{"formula": "Pd₃Ga₂Al₈", "sg": "#65", "xc": "DFT (r2SCAN)", "DOS(E_F) [per eV per atom]": 0.20}
{"formula": "w-AlN", "case": "Be–Zn complex (BeAl–ZnAl)", "xc": "PBE0", "transition level ε(1+/0) measured from the VBM [eV]": 0.49, "acceptor ionization energy (0/1-) [eV]": 1.23, "transition level ε(1-/2-) measured from the VBM [eV]": 2.13}
{"formula": "Cu₂BeSiS₄", "sg": "#121", "xc": "DFT (r2SCAN)", "closest Be–S contact distance [Å]": 2.15, "closest Si–S contact distance [Å]": 2.16, "closest Cu–S contact distance [Å]": 2.27}
{"formula": "Zr₂Rh₃In₂", "sg": "#166", "xc": "DFT (r2SCAN)", "small-sphere absorption in water over the 400–700 nm range [μm²/μm³]": 12, "small-sphere absorption in water over the 700–1350 nm range [μm²/μm³]": 5.5}